First-principles data

LiZrGe (#129) | r²SCAN | unit cell volume 105.5 Å³ | number of formula units Z 2 | volume per atom 17.59 Å³
Y5Sn3 (#193) | MS2 | unit cell volume 471.2 Å³ | number of formula units Z 2 | volume per atom 29.45 Å³
Ni6Zn2Ge (#189) | r²SCAN | unit cell volume 102.2 Å³ | number of formula units Z 1 | volume per atom 11.35 Å³
MgHfN2 (P3m1) | PET-OMAD-S+D3(BJ) (machine-learned potential) | unit cell volume (Z = 1) 48.16 Å³
Ti6Mn4FeRu (I4/mmm) | GGA-PBEsol | unit cell volume (24 atoms) 310.7 Å³
Ga3AlN2P2 (Cmm2) | HISS | unit cell volume 240.3 Å³ | number of formula units Z 2
Cs3BrI2 (#123) | MACE-MPA-0 (machine-learned potential) | unit cell volume 287.7 Å³ | number of formula units Z 1
NbPdGe (P63/mmc) | GGA-PBEsol | unit cell volume (Z = 2) 93.20 Å³
NbHf2Te3SSe2 (Cm) | HSE06+D3(BJ) | unit cell volume 435.6 Å³ | number of formula units Z 2
LaVN3 (#12) | r²SCAN | unit cell volume 267.4 Å³ | number of atoms in the cell 20
Rb2LiBr3 (#63) | r2SCAN+rVV10 | unit cell volume (Z = 4) 764.4 Å³ | volume per atom 31.85 Å³
SnSi7 (#146) | GFN1-xTB (tight binding) | unit cell volume (hexagonal axes) 493.1 Å³ | number of formula units Z 3